With r2SCAN+rVV10, we obtain for C16H8F4I2N4 [P-1] a K0 of 16 GPa.
Calculations on BiSc3Te2 [I4/mmm] with r2SCAN+rVV10 yield a K0 of 68 GPa.
Calculations on IrB [P63/mmc, no. 194] with DFT (r2SCAN) yield a K0 of 335 GPa.
With DFT (r2SCAN), we obtain for Ti2VGa2 [P4/mbm, no. 127] a K0 of 127 GPa.
Calculations on La3Y4Ag [P4/mmm, no. 123] with DFT (r2SCAN) yield a K0 of 38 GPa.
Calculations on Sc4GaN3 [P63/mmc, no. 194] with DFT (r2SCAN) yield a K0 of 151 GPa.
Calculations on Al2SiTe [I-42d] with r2SCAN+rVV10 yield a K0 of 60 GPa.
With DFT (r2SCAN), we obtain for Sr2RhPtSn4 [Amm2] a K0 of 62 GPa.
With DFT (r2SCAN), we obtain for SrLa2Rh4As4 [Pmmm, no. 47] a K0 of 103 GPa.
With DFT (r2SCAN), we obtain for Mn2Zr2CSi2 [I4/mmm, no. 139] (remark: doubtful) a K0 of 134 GPa.
Calculations on CdS [Cmc21, no. 36] with DFT (PBEsol) yield a K0 of 61 GPa. When CdS (greenockite, P63mc) is measured, the bulk modulus is 62.7 GPa (single crystal, 298 K, adiabatic).
With DFT (r2SCAN), we obtain for SrAgCuSiTe4 [P31, no. 144] a K0 of 36 GPa.
With DFT (r2SCAN), we obtain for Ti3Co4Cu [R-3m, no. 166] a K0 of 202 GPa.
Calculations on Ba2Ag6InAl [C2/m, no. 12] with DFT (r2SCAN) yield a K0 of 49 GPa.
Calculations on PbSn5Te6 [C2/m, no. 12] with PET-OMAD-S (machine-learned potential) yield a K0 of 45 GPa.
With DFT (r2SCAN), we obtain for AgMgPt2O6 [Cmmm, no. 65] a K0 of 185 GPa.